Calculated properties

[r2SCAN with HSE06 band edges] open-framework Si (Si24) in Cmcm, orthorhombic, Cu interstitial defect: transition level above valence band (+1/0) = 1.00 eV, transition level below conduction band (+1/0) = 0.03 eV [measured: Si (Fd-3m): defect level below the conduction band 0.15 eV (for Cu, donor, interstitial Cu)]
[HSE06 hybrid DFT] S1 Se2 in C2, monoclinic, S vacancy (remark: From another starting structure this defect rearranged the whole cell, so a lower form exists, its energies are upper limits, and its levels may be wrong): transition level above valence band (+1/0) = 0.44 eV, transition level below conduction band (+1/0) = 1.61 eV, transition level above valence band (0/-1) = 0.91 eV, transition level below conduction band (0/-1) = 1.13 eV, transition level above valence band (-1/-2) = 1.54 eV, transition level below conduction band (-1/-2) = 0.51 eV
[r2SCAN+rVV10 with HSE06 band edges] Bi3 La1 Mg3 in R-3, rhombohedral, Mg self-interstitial (remark: further charges may be stable): transition level above valence band (+2/+1) = 0.98 eV, transition level below conduction band (+2/+1) = 0.06 eV, transition level above valence band (+1/0) = 1.03 eV, transition level below conduction band (+1/0) = 0.01 eV
[HSE06 hybrid DFT] Bi1 P1 Sr2 Zn1 in P2_1/m, monoclinic, C substituting for Bi: transition level above valence band (0/-1) = 0.00 eV, transition level below conduction band (0/-1) = 0.84 eV
[HSE06 hybrid DFT] stibioclaudetite (SbAsO3) in P21/c, Sb vacancy: transition level above valence band (+1/-1) = 2.01 eV, transition level below conduction band (+1/-1) = 2.48 eV, transition level above valence band (-1/-3) = 2.37 eV, transition level below conduction band (-1/-3) = 2.13 eV
[HSE06 hybrid DFT] melt-quenched amorphous aluminum-nitrogen-oxygen (42.9 at.% Al, 14.3 at.% N and 42.9 at.% O), Au substituting for Al, mean of the individual site values (remark: this method failed its lab check in oxides; a learned potential made the glass): transition level above valence band (0/-1) = 2.51 eV, transition level below conduction band (0/-1) = 2.06 eV, transition level above valence band (-1/-2) = 2.63 eV, transition level below conduction band (-1/-2) = 1.94 eV, transition level above valence band (0/-2) = 2.57 eV, transition level below conduction band (0/-2) = 2.00 eV
[HSE06 hybrid DFT] Al1 Ga7 Sb8 in F-43m, cubic, vanadium substituting for Ga, at (x, y, z) = (0.0, 0.25, 0.25), Wyckoff 24g: transition level above valence band (0/-1) = 0.66 eV, transition level below conduction band (0/-1) = 0.27 eV
[DD-RSH-CAM] S3 Se1 W2 in Pm, monoclinic, Nb substituting for W, crystallographic site 1a located at 0, 0, 0: transition level above valence band (0/-1) = 0.10 eV, transition level below conduction band (0/-1) = 1.47 eV